First-principles data

Q: What does Stillinger-Weber (force field) give for Zn2Cd3SSe4 in Imm2 (+0.75% biaxial strain in the (001) plane)?
A: The lowest optical phonon at the zone centre (negative if imaginary) is 65.44 cm⁻¹.

Q: What does PET-OMat-S (machine-learned potential) give for chromium diarsenide (CrAs2) in C2/m?
A: The lowest optical phonon at the zone centre (negative if imaginary) is 124.7 cm⁻¹.

Q: What does optPBE-vdW give for Ga3AlAs2Sb2 in P3m1?
A: The lowest optical phonon at the zone centre (negative if imaginary) is 36.99 cm⁻¹.

Task: estimate the r2SCAN meta-GGA result for zirconium nickel silicide (ZrNi2Si2) in I4/mmm (-0.75% equibiaxial strain in (110)).
Answer: lowest optical phonon at the zone centre (negative if imaginary) 166.5 cm⁻¹

Q: What does r2SCAN meta-GGA give for wurtzite magnesium monoxide in P6_3mc?
A: The lowest optical phonon at the zone centre (negative if imaginary) is 197.3 cm⁻¹, the mean electronic relative permittivity is 2.820, the long-wavelength refractive index (mean over directions) is 1.679 and the birefringence (extraordinary less ordinary index) is 0.025.
In the lab, MgO (Fm-3m) shows an electronic permittivity of 2.95 (table mostly at 300 K). In the lab, MgO (fcc, Fm-3m) shows a refractive index of 1.736 (at 589 nm).

Task: estimate the GGA-PBEsol result for the Cd-La-Y compound CdLa3Y2 in P4/mmm.
Answer: lowest optical phonon at the zone centre (negative if imaginary) 45.53 cm⁻¹

Task: estimate the MACE-MPA-0 (machine-learned potential) result for the Ta-Nb-W-Ru compound Ta2NbWRu2 in Cmmm (under 20 GPa pressure).
Answer: lowest optical phonon at the zone centre (negative if imaginary) 108.0 cm⁻¹

Task: estimate the GGA-PBEsol result for ferroelectric lithium metaniobate (under 6 GPa pressure).
Answer: lowest optical phonon at the zone centre (negative if imaginary) 161.9 cm⁻¹, mean lattice thermal conductivity at 300 K 6.140 W/(m K), lattice thermal conductivity across the c axis at 300 K 5.640 W/(m K), lattice thermal conductivity along the c axis at 300 K 7.138 W/(m K) and mean lattice thermal conductivity at 300 K with a single isotope of each element 6.154 W/(m K)
In experiments on LiNbO3 (R3c) at ambient pressure, the thermal conductivity is 4.6 W/(m K), the thermal conductivity is 4.5 W/(m K) (single crystal, in the basal plane, 300 K) and the thermal conductivity is 4.4 W/(m K) (single crystal, along c, 300 K).